DFT results

formula & symmetry & theory & colour CIELAB (L*) & colour CIELAB (a*) & colour CIELAB (b*) & colour CIELAB (C*) \\
\hline
Ni8GaSb2 & C2/m, #12 & DFT-r2SCAN & 80 & 0.00 & 9 & 9 \\